First-principles data

Compound & Symmetry & Functional & Cell volume (20 atoms) [Å³] & Volume per atom [Å³] \\
\hline
Ba8LaYSe10 & P4, No. 75 & MACE-MPA-0 (machine-learned potential) & 690.7 & 34.53 \\